Calculated properties

With DFT-PBEsol, we obtain for ordered Mg₀.₂Zn₀.₈S₀.₂Se₀.₈ [R3m] a unit cell volume (hexagonal axes) of 671.9 Å³, a number of atoms in the cell of 30 and a volume per atom of 22.40 Å³.

With DFT-r2SCAN, we obtain for Ag1 Al3 Zn3 [P6₃/m] a unit cell volume of 218.3 Å³ and a number of formula units Z of 2.

Calculations on Cu1 Ga1 Lu1 [P6₃/mmc] with DFT-PBEsol yield a unit cell volume (6 atoms) of 104.8 Å³.

Calculations on Ag2 Pd1 Se1 [Cmcm] with DFT-r2SCAN yield a unit cell volume of 296.2 Å³ and a number of formula units Z of 4.

Calculations on orthorhombic CaGeO₃ perovskite with r²SCANh yield a unit cell volume (Z = 4) of 205.0 Å³.

With DFT (LDA), we obtain for Co4Mn3Fe [Im-3m] a unit cell volume of 171.1 Å³ and a number of formula units Z of 2.

With HISS, we obtain for Ge2 Si3 Sn5 [Imm2] a unit cell volume of 542.5 Å³, a number of formula units Z of 2 and a volume per atom of 27.13 Å³.

Calculations on C1 Cd2 Na4 S2 [P4/mmm] with DFT-r2SCAN yield a unit cell volume (Z = 1) of 186.2 Å³ and a volume per atom of 20.68 Å³.

With DFT-HSE06, we obtain for CrTi2O6 [P42/mnm] a unit cell volume (Z = 2) of 179.3 Å³.

With DFT-r2SCAN, we obtain for Pb3 S5 Se1 Sn3 [Cm] a unit cell volume (24 atoms) of 660.1 Å³.

Calculations on cristobalite-type AlPO₄ [I4̄] with MACE-MPA-0 (machine-learned potential) yield a unit cell volume (12 atoms) of 196.6 Å³.

With PET-OMAD-S (machine-learned potential), we obtain for In1 Mg1 Na4 Pb2 [P6̄m2] a unit cell volume of 233.7 Å³ and a number of formula units Z of 1.

With DFT-r2SCAN, we obtain for Al3 Sm2 Tc1 [P6₃/mmc] a unit cell volume of 242.3 Å³ and a number of atoms in the cell of 12.

With DFT-PBE, we obtain for TiS [F-43m] a unit cell volume of 163.0 Å³ and a number of formula units Z of 4.

With DFT-PBEsol, we obtain for YZn2Ge [P4/mmm] a unit cell volume (Z = 1) of 72.28 Å³ and a volume per atom of 18.07 Å³.

With DFT-r2SCAN, we obtain for S1 Se1 Si1 [P2₁/c] a unit cell volume (Z = 4) of 321.7 Å³.

With DFT-PBEsol, we obtain for ordered Ga₀.₅Al₀.₅Te [Pnma] a unit cell volume of 451.8 Å³ and a number of atoms in the cell of 16.

Calculations on Al3 C3 Y1 [P6₃/mmc] with DFT-r2SCAN yield a unit cell volume of 175.0 Å³ and a number of atoms in the cell of 14.

With DFT-PBEsol, we obtain for gamma′-Cu₃Al a unit cell volume (8 atoms) of 95.85 Å³.

With PBE+D3(BJ), we obtain for β-cristobalite-type GeO₂ [I4̄2d] a unit cell volume (Z = 4) of 191.7 Å³.

With DFT-r2SCAN, we obtain for B2 Hf1 Mo1 Ti1 [Amm2] a unit cell volume of 124.5 Å³, a number of formula units Z of 2 and a volume per atom of 12.45 Å³.

With DFT-r2SCAN, we obtain for IrGe [Pnma] a unit cell volume (8 atoms) of 125.2 Å³ and a volume per atom of 15.65 Å³.

With DFT-PBE, we obtain for I1 In1 [Cmcm] a unit cell volume (8 atoms) of 313.8 Å³.

With DFT-HSE06, we obtain for CaLaZnNbO6 [P1] a unit cell volume (10 atoms) of 124.4 Å³.